Li2CoCrO4 (space group P2/m) by a learned potential, quasi-harmonic to first order, at constant pressure, on a structure that the potential relaxed and DFT didn't => constant-pressure heat capacity at 300 K from a machine-learning potential 145.6 J/(mol K)
KSn3SbTe5 (space group Cm), temperature: 300 by PET-OMAD, anharmonic (SCPH), at 300 K (on a structure that the potential relaxed and DFT didn't) => equilibrium volume at 300 K (SCPH, MLIP) 32.82 A^3/atom, MLP-based SCPH phonon entropy Sph at 300 K 504 J/(mol K)